Calculated properties

Crystal & Space group & System & Method & Remark & Result \\
\hline
Ni$_{5}$Au & P4/mmm & - & r²SCAN & - & magnetization M 0.6 μB/atom \\
NiP$_{2}$O$_{6}$ & C2/c & - & r2SCAN+U & - & volume 12 Å³ per atom \\
Y$_{2}$Ir$_{4}$Ga$_{3}$Ge & P-4m2 & - & r²SCAN & - & yttrium electric field gradient (V$_{zz}$) 1.01 ×10²¹ V/m²; quadrupole asymmetry parameter for yttrium 0.43; germanium electric field gradient (V$_{zz}$) -1.13 ×10²¹ V/m²; quadrupole asymmetry parameter for germanium 0.00; absolute value of eQV_zz/h at the germanium nucleus 5.34 MHz; highest nuclear quadrupole resonance frequency of germanium 0.891 MHz \\
C$_{10}$H$_{10}$BrF$_{6}$N$_{2}$P & P2$_{1}$/c & - & r2SCAN with spin–orbit coupling & - & spin-splitting energy ΔE (VB) 0.00 meV; coefficient α of the SOC-induced valence-band spin splitting 0.00 eV Å; conduction-band spin splitting Δ$_{c}$ 0.00 meV; conduction-band spin-splitting coefficient α 0.00 eV Å \\
C$_{12}$H$_{32}$Cl$_{2}$CuN$_{4}$O$_{8}$ & P-1 & - & r2SCAN+rVV10 & - & Cu local moment 0.57 Bohr magnetons \\
Ag2SnTeS2 & Imm2 & Fe on Sn's site, in the growth that favours it most & r2SCAN+rVV10 with HSE06 band edges & further charges may be stable & charge-state +1 formation energy (E$_{F}$ at the VB maximum) 1.06 eV; charge-state 0 formation energy (E$_{F}$ at the VB maximum) 1.20 eV; charge-state -1 formation energy (E$_{F}$ at the VB maximum) 1.29 eV; charge-state -2 formation energy (E$_{F}$ at the VB maximum) 2.55 eV \\
NbO(AsO$_{4}$) & P4/n & - & DD-r2SCANH with spin-orbit coupling & - & theoretical electronic band gap 5.8 eV \\
LaAuMn2 & R3m & - & r²SCAN & not the ground state & lowest zone-centre optic mode frequency (negative when imaginary) 69.77 cm⁻¹ \\
SrPd4F12 & Im-3 & - & r²SCAN & has imaginary modes & lowest phonon frequency ω$_{min}$ (imaginary shown as negative) -507 cm⁻¹ \\
SnC$_{2}$N$_{4}$ & Pn-3m & - & PBEsol & - & m$_{e}$* 1.26 m0 \\
Be$_{2}$BPN$_{4}$ & Pmn2$_{1}$ & - & HSE06 & - & volume 7 Å³ per atom \\
YZr$_{2}$Co$_{2}$ & I4/mmm & - & r²SCAN & - & Y 4d PDOS at E$_{F}$ (states/eV/Y atom) 0.49; Zr 4d PDOS at E$_{F}$ (states/eV/Zr atom) 0.47; Co 3d PDOS at E$_{F}$ (states/eV/Co atom) 0.38 \\